First-principles data

At the r2SCAN meta-GGA level, Y2AlCr2F15 (R-3c) shows a cell volume (hexagonal axes, 120 atoms) of 1660 Å³ and a volume per atom of 13.83 Å³.
At the DFT-LDA level, IrAgNi2Al4 (R-3m) shows a cell volume (hexagonal axes, Z = 3) of 307.6 Å³ and a volume per atom of 12.82 Å³.